## PuBrF6 [C2/m]
r2SCAN+rVV10 results
energy above the ground-state hull: 133 meV atom⁻¹
cohesive energy per atom: 3.94 eV atom⁻¹
crystallographic density D_x: 5.28 g/cc
formation energy per atom including spin-orbit coupling: -2.676 eV atom⁻¹